First-principles data

r2SCAN+rVV10 gives KPHSe$_{3}$ (C2/m) a number of electrons in occupied 3p states per K atom of 6.0, a normalized first moment of the occupied K 3p projected density of states about the VBM of -13.52 eV, a number of electrons in occupied 3p states per P atom of 3.0, a number of electrons in occupied 1s states per H atom of 0.7, a normalized first moment of the occupied H 1s projected density of states about the VBM of -5.64 eV and a number of electrons in occupied 4p states per Se atom of 4.5.

r2SCAN+U predicts that CaCrO$_{5}$As (C2/c) has a number of electrons in occupied 3d states per Cr atom of 4.1, a normalized first moment of the occupied Cr 3d projected density of states about the VBM of -2.66 eV, a number of electrons in occupied 4s states per As atom of 0.5, a normalized first moment of the occupied As 4s projected density of states about the VBM of -10.68 eV, a number of electrons in occupied 4p states per As atom of 1.2 and a normalized first moment of the occupied As 4p projected density of states about the VBM of -7.13 eV.

r2SCAN gives 3R-CaGe$_{2}$ (R-3m) a number of electrons in occupied 4s states per Ge atom of 1.5, an E$_{F}$-referenced center of mass of the occupied Ge 4s partial DOS of -8.95 eV, a number of electrons in occupied 4p states per Ge atom of 3.1 and an E$_{F}$-referenced center of mass of the occupied Ge 4p partial DOS of -3.27 eV.

r2SCAN predicts that VAsO4 (P21/c) has a number of electrons in occupied 3d states per V atom of 3.1, a normalized first moment of the occupied V 3d projected density of states about the VBM of -2.48 eV, a number of electrons in occupied 4s states per As atom of 0.5, a normalized first moment of the occupied As 4s projected density of states about the VBM of -10.87 eV, a number of electrons in occupied 4p states per As atom of 1.2 and a normalized first moment of the occupied As 4p projected density of states about the VBM of -7.17 eV.